First-principles data

| Crystal | Symmetry | Functional | Result |
|---|---|---|---|
| molybdenum antimonide MoSb2 | Pnnm | MACE-MPA-0 (machine-learned potential) | unit cell volume 142.4 Å³; number of atoms in the cell 6 |
| Mn6O5F7 | C2 | r2SCAN+U | unit cell volume 406.8 Å³; number of formula units Z 2 |
| intermetallic V2Mo2Al | C2/m | r²SCAN | unit cell volume 290.6 Å³; number of atoms in the cell 20 |
| intermetallic TaAl8 | I4/mmm | optPBE-vdW | unit cell volume 298.9 Å³; number of formula units Z 2 |
| SiSn | R3m | MACE-MPA-0 (machine-learned potential) | unit cell volume (hexagonal axes) 823.5 Å³; number of formula units Z 15 |
| intermetallic LaYIrGa | Amm2 | GGA-PBEsol | unit cell volume (Z = 2) 187.0 Å³ |
| potassium mercury zinc arsenide K2HgZnAs2 | P-6m2 | GGA-PBEsol | unit cell volume (6 atoms) 167.3 Å³ |
| Na2BiSbO6 | R3 | r²SCAN | unit cell volume (hexagonal axes, Z = 3) 408.9 Å³; volume per atom 13.63 Å³ |
| intermetallic Fe7Al3 | C2/m | r²SCAN | unit cell volume (Z = 2) 246.2 Å³; volume per atom 12.31 Å³ |
| intermetallic Mn3Pd9In3Al | Pm-3m | r²SCAN | unit cell volume 251.8 Å³; number of atoms in the cell 16 |
| EuVO2N | P4/mmm | r²SCAN | unit cell volume (Z = 1) 55.80 Å³ |
| gallium scandium oxide GaSc3O6 | R3 | r²SCAN | unit cell volume (hexagonal axes) 337.3 Å³; number of formula units Z 3 |